{"formula": "IrCrLaO6", "sg": "P-31c, no. 163", "xc": "r2SCAN+U", "La RMS displacement per axis at 0 K [angstrom]": 0.037, "Cr RMS displacement per axis at 0 K [angstrom]": 0.038, "Ir RMS displacement per axis at 0 K [angstrom]": 0.027, "O RMS displacement per axis at 0 K [angstrom]": 0.057}
{"formula": "EuLiPS4", "sg": "I41/acd, no. 142", "xc": "r2SCAN meta-GGA", "Li RMS displacement per axis at 0 K [angstrom]": 0.098, "Eu RMS displacement per axis at 0 K [angstrom]": 0.042, "P RMS displacement per axis at 0 K [angstrom]": 0.048, "S RMS displacement per axis at 0 K [angstrom]": 0.058}
{"formula": "BaSb2B4O12", "sg": "C2/c, no. 15", "xc": "r2SCAN meta-GGA", "Ba RMS displacement per axis at 0 K [angstrom]": 0.043, "Sb RMS displacement per axis at 0 K [angstrom]": 0.029, "B RMS displacement per axis at 0 K [angstrom]": 0.053, "O RMS displacement per axis at 0 K [angstrom]": 0.057}
{"formula": "Y3SbO7", "sg": "Cmcm, no. 63", "xc": "r2SCAN meta-GGA", "Y RMS displacement per axis at 0 K [angstrom]": 0.037, "Sb RMS displacement per axis at 0 K [angstrom]": 0.027, "O RMS displacement per axis at 0 K [angstrom]": 0.056}
{"formula": "perovskite-type Rh3LaB", "xc": "r2SCAN meta-GGA", "La RMS displacement per axis at 0 K [angstrom]": 0.034, "Rh RMS displacement per axis at 0 K [angstrom]": 0.037, "B RMS displacement per axis at 0 K [angstrom]": 0.060}
{"formula": "Nb2O3", "sg": "C2/c, no. 15", "xc": "r2SCAN meta-GGA", "Nb RMS displacement per axis at 0 K [angstrom]": 0.030, "O RMS displacement per axis at 0 K [angstrom]": 0.051}
{"formula": "TaSbO5", "sg": "C2/c, no. 15", "xc": "r2SCAN meta-GGA", "Ta RMS displacement per axis at 0 K [angstrom]": 0.028, "Sb RMS displacement per axis at 0 K [angstrom]": 0.027, "O RMS displacement per axis at 0 K [angstrom]": 0.056}
{"formula": "YMnAlO5", "sg": "Pbam", "xc": "r2SCAN+U", "Y RMS displacement per axis at 0 K [angstrom]": 0.033, "Mn RMS displacement per axis at 0 K [angstrom]": 0.033, "Al RMS displacement per axis at 0 K [angstrom]": 0.042, "O RMS displacement per axis at 0 K [angstrom]": 0.051}
{"formula": "Fe2CaSi2", "sg": "I4/mmm, no. 139", "xc": "r2SCAN meta-GGA", "Ca RMS displacement per axis at 0 K [angstrom]": 0.047, "Fe RMS displacement per axis at 0 K [angstrom]": 0.042, "Si RMS displacement per axis at 0 K [angstrom]": 0.048}
{"formula": "Ni2La2O5", "sg": "P42/m, no. 84", "xc": "r2SCAN+U", "La RMS displacement per axis at 0 K [angstrom]": 0.032, "Ni RMS displacement per axis at 0 K [angstrom]": 0.037, "O RMS displacement per axis at 0 K [angstrom]": 0.054}
{"formula": "anti-PbCl2-type Rb2S", "xc": "r2SCAN+rVV10", "Rb RMS displacement per axis at 0 K [angstrom]": 0.057, "S RMS displacement per axis at 0 K [angstrom]": 0.066}
{"formula": "Ba2V2O7", "sg": "P-1", "xc": "r2SCAN meta-GGA", "Ba RMS displacement per axis at 0 K [angstrom]": 0.040, "V RMS displacement per axis at 0 K [angstrom]": 0.041, "O RMS displacement per axis at 0 K [angstrom]": 0.066}
{"formula": "β-CrPO4", "xc": "r2SCAN+U", "Cr RMS displacement per axis at 0 K [angstrom]": 0.036, "P RMS displacement per axis at 0 K [angstrom]": 0.037, "O RMS displacement per axis at 0 K [angstrom]": 0.052}
{"formula": "monoclinic GaTe", "xc": "r2SCAN+rVV10", "Ga RMS displacement per axis at 0 K [angstrom]": 0.047, "Te RMS displacement per axis at 0 K [angstrom]": 0.041}
{"formula": "Zn5Ca", "sg": "P6/mmm, no. 191", "xc": "r2SCAN meta-GGA", "Ca RMS displacement per axis at 0 K [angstrom]": 0.053, "Zn RMS displacement per axis at 0 K [angstrom]": 0.048}
{"formula": "ZnDyPO", "sg": "R-3m, no. 166", "xc": "r2SCAN meta-GGA", "Dy RMS displacement per axis at 0 K [angstrom]": 0.031, "Zn RMS displacement per axis at 0 K [angstrom]": 0.046, "P RMS displacement per axis at 0 K [angstrom]": 0.047, "O RMS displacement per axis at 0 K [angstrom]": 0.055}
{"formula": "vanthoffite (Na6MgS4O16)", "xc": "r2SCAN meta-GGA", "Na RMS displacement per axis at 0 K [angstrom]": 0.070, "Mg RMS displacement per axis at 0 K [angstrom]": 0.053, "S RMS displacement per axis at 0 K [angstrom]": 0.044, "O RMS displacement per axis at 0 K [angstrom]": 0.066}
{"formula": "In8As7P", "sg": "F-43m, no. 216", "xc": "r2SCAN+rVV10", "In RMS displacement per axis at 0 K [angstrom]": 0.042, "As RMS displacement per axis at 0 K [angstrom]": 0.043, "P RMS displacement per axis at 0 K [angstrom]": 0.050}
{"formula": "MgV2O6", "sg": "C2/m", "xc": "r2SCAN meta-GGA", "Mg RMS displacement per axis at 0 K [angstrom]": 0.057, "V RMS displacement per axis at 0 K [angstrom]": 0.038, "O RMS displacement per axis at 0 K [angstrom]": 0.062}
{"formula": "VSb3(PO4)6", "sg": "P1", "xc": "r2SCAN+U", "V RMS displacement per axis at 0 K [angstrom]": 0.038, "Sb RMS displacement per axis at 0 K [angstrom]": 0.030, "P RMS displacement per axis at 0 K [angstrom]": 0.039, "O RMS displacement per axis at 0 K [angstrom]": 0.059}
{"formula": "KSrBe2B2O6F", "sg": "P63/m, no. 176", "xc": "r2SCAN meta-GGA", "K RMS displacement per axis at 0 K [angstrom]": 0.057, "Sr RMS displacement per axis at 0 K [angstrom]": 0.043, "Be RMS displacement per axis at 0 K [angstrom]": 0.060, "B RMS displacement per axis at 0 K [angstrom]": 0.052, "O RMS displacement per axis at 0 K [angstrom]": 0.060, "F RMS displacement per axis at 0 K [angstrom]": 0.067}
{"formula": "MgB4", "sg": "Pnma, no. 62", "xc": "r2SCAN meta-GGA", "Mg RMS displacement per axis at 0 K [angstrom]": 0.058, "B RMS displacement per axis at 0 K [angstrom]": 0.052}
{"formula": "La3Ga5ZrO14", "sg": "P321", "xc": "r2SCAN meta-GGA", "La RMS displacement per axis at 0 K [angstrom]": 0.035, "Ga RMS displacement per axis at 0 K [angstrom]": 0.038, "Zr RMS displacement per axis at 0 K [angstrom]": 0.034, "O RMS displacement per axis at 0 K [angstrom]": 0.059}
{"formula": "V10SrO15", "sg": "Cmce, no. 64", "xc": "r2SCAN+U", "Sr RMS displacement per axis at 0 K [angstrom]": 0.060, "V RMS displacement per axis at 0 K [angstrom]": 0.037, "O RMS displacement per axis at 0 K [angstrom]": 0.052}
{"formula": "TaScNi2O6", "sg": "R3, no. 146", "xc": "r2SCAN+U", "Ni RMS displacement per axis at 0 K [angstrom]": 0.039, "Sc RMS displacement per axis at 0 K [angstrom]": 0.040, "Ta RMS displacement per axis at 0 K [angstrom]": 0.027, "O RMS displacement per axis at 0 K [angstrom]": 0.053}
{"formula": "AgNa2P2O7", "sg": "C2/c, no. 15", "xc": "r2SCAN meta-GGA", "Na RMS displacement per axis at 0 K [angstrom]": 0.065, "Ag RMS displacement per axis at 0 K [angstrom]": 0.042, "P RMS displacement per axis at 0 K [angstrom]": 0.044, "O RMS displacement per axis at 0 K [angstrom]": 0.062}
{"formula": "Ta2Sr3Li6O11", "sg": "Pmma, no. 51", "xc": "r2SCAN meta-GGA", "Li RMS displacement per axis at 0 K [angstrom]": 0.084, "Sr RMS displacement per axis at 0 K [angstrom]": 0.038, "Ta RMS displacement per axis at 0 K [angstrom]": 0.028, "O RMS displacement per axis at 0 K [angstrom]": 0.057}
{"formula": "BeZn2O3", "sg": "Imm2, no. 44", "xc": "r2SCAN meta-GGA", "Zn RMS displacement per axis at 0 K [angstrom]": 0.041, "Be RMS displacement per axis at 0 K [angstrom]": 0.060, "O RMS displacement per axis at 0 K [angstrom]": 0.051}
{"formula": "CaLu2O4", "sg": "Pnma", "xc": "r2SCAN meta-GGA", "Ca RMS displacement per axis at 0 K [angstrom]": 0.049, "Lu RMS displacement per axis at 0 K [angstrom]": 0.029, "O RMS displacement per axis at 0 K [angstrom]": 0.056}
{"formula": "YFe6Ga6", "sg": "Immm", "xc": "r2SCAN meta-GGA", "Y RMS displacement per axis at 0 K [angstrom]": 0.038, "Fe RMS displacement per axis at 0 K [angstrom]": 0.039, "Ga RMS displacement per axis at 0 K [angstrom]": 0.042}
{"formula": "CrPrGe3", "sg": "P63/mmc, no. 194", "xc": "r2SCAN meta-GGA", "Pr RMS displacement per axis at 0 K [angstrom]": 0.038, "Cr RMS displacement per axis at 0 K [angstrom]": 0.044, "Ge RMS displacement per axis at 0 K [angstrom]": 0.041}
{"formula": "MgGaAlTe4", "sg": "I-4", "xc": "r2SCAN+rVV10", "Mg RMS displacement per axis at 0 K [angstrom]": 0.063, "Ga RMS displacement per axis at 0 K [angstrom]": 0.046, "Al RMS displacement per axis at 0 K [angstrom]": 0.055, "Te RMS displacement per axis at 0 K [angstrom]": 0.042}